When barium lutetium uranium oxide (Ba<sub>3</sub>Lu<sub>2</sub>UO<sub>9</sub>) (P-3m1, trigonal) is calculated with r2SCAN meta-GGA, the electron density of states mass is 31 m_e, the effective density of conduction states at 300 K is 4.4e+21 per cm³, the distance to the next conduction band is 0.78 eV, the hole mass is 1.9 m_e, the hole density of states mass is 6.6 m_e and the effective density of valence states at 300 K is 4.3e+20 per cm³.
When Cd3HgZn2Te6 (P3m1) (at 1.5 GPa) is calculated with r2SCAN meta-GGA, the lowest optical phonon at the zone centre (negative if imaginary) is 15.52 cm⁻¹.
When Y on Cd's site in wurtzite CdS (P63mc) (in the growth that favours it most) is calculated with r²SCAN+rVV10 with HSE06 band edges (remark: further charges may be stable), the formation energy with Fermi level at valence band top (charge +1) is -0.86 eV and the formation energy with Fermi level at valence band top (charge 0) is 1.34 eV.
When indium cobalt antimonide (InCoSb) (F-43m, cubic) is calculated with r2SCAN meta-GGA, the density of states within about 0.2 eV of the Fermi level is 0.641 states/eV per atom, the mean Fermi velocity is 5.051 10⁵ m/s, the shear modulus (Hill average) is 39.45 GPa, the Young's modulus (Hill average) is 104.8 GPa, the elastic constant C11 is 170.9 GPa and the elastic constant C12 is 67.05 GPa.